compound & symmetry & theory & remark & result \\
\hline
MoSi2O6 & #15 & DFT-HSE06 & - & largest unsigned sphere-projected magnetic moment among molybdenum sites 1.06 μB \\
BaFe2IrO6(O2) & #12 & DFT-HSE06 & - & largest unsigned sphere-projected magnetic moment among iron sites 3.81 μB; largest unsigned sphere-projected magnetic moment among iridium sites 1.09 μB; largest unsigned sphere-projected magnetic moment among oxygen sites 0.10 μB \\
NaDyCu2F8 & I422 & DFT-HSE06 & 4f moments left out & largest unsigned sphere-projected magnetic moment among copper sites 0.82 μB \\
strontium zinc manganese fluoride (SrZn2MnF8) & #82 & DFT-HSE06 & - & largest unsigned sphere-projected magnetic moment among manganese sites 4.42 μB \\